Simulation summary

PuCo<sub>2</sub>B<sub>2</sub> in I4/mmm | r2SCAN | total spin moment: 5.08 μB per formula unit
cubic BaMnO<sub>3</sub> | PBE | total spin moment: 0.00 μB per formula unit
Cu<sub>3</sub>AlNi<sub>2</sub>O<sub>6</sub> in C2/m | PBEsol+U (remark: another spin order may be lower) | total spin moment: 2.00 μB per formula unit
Sc<sub>5</sub>C<sub>2</sub> in P-3m1 | r2SCAN (remark: the magnetic order is undecided) | total spin moment: 0.96 μB per formula unit
SrB<sub>2</sub>O<sub>4</sub> in C2 | r2SCAN | total spin moment: 0.00 μB per formula unit
Si<sub>7</sub>Se<sub>12</sub>S<sub>2</sub> in I-42d | HSE06 | total spin moment: 0.00 μB per formula unit
La3Be2B4 in P-3m1 | r²SCAN+rVV10 | total spin moment: 0.00 μB per formula unit
CsOs2O6 in Fd-3m | PBE | total spin moment: 0.00 μB per formula unit
GaGeS in R-3m | HSE06+D3 | total spin moment: 0.00 μB per formula unit
Pu2Rh2In in P4/mbm | PBEsol | total spin moment: 9.79 μB per formula unit
RbK5Mn2O7 in Pc | r2SCAN (remark: another spin order may be lower) | total spin moment: 6.0 μB per formula unit
Rb<sub>2</sub>CrSnF<sub>6</sub> in C2/m | r²SCAN+U | total spin moment: 0.00 μB per formula unit